DFT results

crystal  space group  theory  remark  total magnetic moment [μB/formula unit]
cubic Tl3TaSe4  I-43m, #217  r2SCAN meta-GGA  -  0.00
tetragonal GdMg4Ag5  P4/m, #83  r2SCAN meta-GGA  -  7.89
CrBiS2  R-3m  r²SCAN+rVV10  -  0.00
CsPt4Cd4  P4/mmm  r2SCAN meta-GGA  -  0.00
tetragonal Nb4Ru5In  P4/mmm, #123  r2SCAN meta-GGA  -  1.36
HfZrFe2Si2  P-62m  DFT (PBE)  another spin order may be lower  1.41
ScTeCl  Cccm  r²SCAN+rVV10  -  0.00
hexagonal Zr2Re3Fe  P63/mmc, #194  r2SCAN meta-GGA  -  0.00
tetragonal TiPdHg2  P4/mmm, #123  TPSS  not the ground state  1.70
hexagonal BaC6  P63/mmc, #194  r2SCAN meta-GGA  -  0.00
MnWO4  P2/c  MS2  in its own antiferromagnetic order  0.00
tetragonal Cs4HgF4  I4/mmm, #139  r²SCAN+rVV10  -  0.00
tetragonal Rb2CoCrO4  I-4, #82  DFT (PBE)  -  1.00
trigonal AgPt2Se3  P-3m1, #164  r²SCAN+rVV10  -  0.00
Sc2Mg2C  P-3m1  r2SCAN meta-GGA  the magnetic order is undecided  0.84
monoclinic CrRuO4  P2/c, #13  PBE+U  -  0.00
tetragonal Sr3Au2Fe2O5Se2  I4/mmm, #139  PBEsol+U  another spin order may be lower  9.99
tetragonal CdFeO2  I4122, #98  r2SCAN meta-GGA  another spin order may be lower  4.0
SrCa5O6  P-3m1  r2SCAN meta-GGA  -  0.00
SrCu4O3  C2/m  r2SCAN meta-GGA  -  0.00
wurtzite CdTe  P63mc  r²SCAN+rVV10  -  0.00
cubic HfO2  Fm-3m  r2SCAN meta-GGA  -  0.00
rhombohedral K3AuSe2  R-3c, #167  HSE06 hybrid DFT  -  0.00
orthorhombic RbNiThS3  Cmcm, #63  r²SCAN+rVV10  -  0.00
monoclinic Mn2Pd3Ni  C2/m, #12  DFT (PBEsol)  another spin order may be lower  9.06
rhombohedral NiY2SiO6  R-3, #148  TASK  another spin order may be lower  2.0
hexagonal Sr7Ca  P-6m2, #187  r2SCAN meta-GGA  -  0.07
orthorhombic Tm2AlSi2  Immm, #71  DFT (PBE)  4f moments left out  0.00
MgCdCr4Se8  F-43m  LAK  -  12.00
tetragonal Cu8Ge  I4/mmm, #139  revTPSS  -  0.00
orthorhombic Li2Ba2Ge3  Cmcm, #63  DFT (PBE)  -  0.00
orthorhombic TlUTeO6  Imma, #74  r2SCAN meta-GGA  -  0.00